Simulation summary

Within r²SCAN+rVV10 with HSE06 band edges, Al on Si's site in Na2SiO2(OH)2·4H2O (P-1) is found to have an acceptor ionization energy (0/−) of 2.41 eV and an acceptor level (0/−) below E$_{c}$ of 4.00 eV. Within r2SCAN, the (110) facet of tetragonal Nb$_{3}$Si is found to have a work function φ of 3.7 eV. 1L-MgI$_{2}$/1L-GeH was studied in r²SCAN+rVV10, where its adhesion energy equals 6.88 meV/Å^2, its interlayer distance equals 2.91 Å and its interface dipole (ID) equals -0.0528 eV. Sr2Ag6Ga3 (R-3c) was studied in r2SCAN, where its wavelength of the reflectance dip equals 420 nm and its minimum reflectance of the dip equals 55 %. The (101) facet of SnNiY (Pnma) was studied in r2SCAN, where its adsorption energy of intact H$_{2}$S (r²SCAN) equals -0.91 eV. Within r²SCAN+rVV10, C$_{16}$H$_{19}$I$_{3}$N$_{2}$ (C2/m) is found to have a formation energy relative to the convex hull of 175 meV atom⁻¹, a cohesive energy (E$_{coh}$) of 4.61 eV per atom, a volumetric mass density of 2.24 g/cc and an energy of formation including the spin-orbit interaction of -0.063 eV per atom. The (001) facet of Ga$_{2}$CuNb (P4/mmm) (half a layer of Ga termination above NbCu) was studied in r2SCAN, where its work function φ equals 4.5 eV. Within HSE06 with spin–orbit coupling, holes in Sr2Zn2O2TeS (P3m1) is found to have a thermopower S with 1e+18 carriers/cm³ at 600 K of 480 uV/K, a thermopower S with 1e+19 carriers/cm³ at 600 K of 282 uV/K and a thermopower S with 1e+20 carriers/cm³ at 600 K of 95 uV/K.